InAlAs₂ (001) with an ErH₂ overlayer | r²SCAN with HSE06 band edges (remark: this method failed its lab check; 4f levels left out) | electron barrier: 0.47 eV | hole barrier: 0.89 eV
Os on Cd2SeTe(110) | r²SCAN with HSE06 band edges (remark: this method failed a lab check: a barrier's change between two contacts on one III–V crystal; this method failed a lab check: a barrier's change between two nitrides or other such compounds on Si or Ge) | electron barrier: -0.29 eV | hole barrier: 1.38 eV
α2-Ti<sub>3</sub>Al(0001)/trigonal SrGeTeO<sub>6</sub>(0001) stack | r²SCAN+rVV10 with HSE06 band edges (remark: this method failed a lab check: a barrier's change between two metals on one substrate) | electron barrier: 2.58 eV | hole barrier: 2.67 eV
α-Ti<sub>2</sub>Se(010)/hexagonal InN(10-10) stack | r²SCAN+rVV10 with HSE06 band edges (remark: this method failed a lab check: a barrier's change between two metals on one substrate) | electron barrier: -0.73 eV | hole barrier: 1.41 eV